Computed values

Compound; Space group; Theory; Result
rhombohedral CaYAsS; R3m; HISS; "cell volume V (hexagonal axes) 290.6 Å³; number of atoms in the cell 12"
beta-TeI; -; rVV10; "cell volume (16 atoms) 632.5 Å³; volume per atom 39.53 Å³"
tetragonal Ni₂NbO₅; I4mm; r2SCAN+U; "volume of the unit cell 225.6 Å³; number of atoms in the cell 16; volume per atom 14.10 Å³"
hexagonal BaNiO₃; P6₃mc; GGA-PBEsol; "unit cell volume 130.4 Å³; number of formula units Z 2"
cubic Ba₁₂Pd₆Bi; Im3̄; r²SCAN; "unit cell volume 1491 Å³; number of atoms in the cell 38; volume per atom 39.24 Å³"
Ba12RhAu5; C2/m; r2SCAN+rVV10; "cell volume V (36 atoms) 1705 Å³; volume per atom 47.35 Å³"
CaMgSi; Pnma; r²SCAN; "unit cell volume 273.6 Å³; number of formula units Z 4; volume per atom 22.80 Å³"
orthorhombic Ba₂MgP₂; Ibam; r2SCAN+rVV10; "unit cell volume 593.6 Å³; number of atoms in the cell 20"